o-Ni4B3 | DFT-LDA | unit-cell volume: 222.0 Å³ | number of formula units Z: 4
Ga6PNSb4 (C222) | DFT-LDA | unit-cell volume: 551.8 Å³ | number of formula units Z: 2
Co3Ag3Al2 (Fmmm) | DFT (PBEsol) | unit-cell volume: 429.8 Å³ | number of atoms in the cell: 32
Ti4HfCN4 (R3m) | GFN1-xTB (tight binding) | unit-cell volume (hexagonal axes, 30 atoms): 286.3 Å³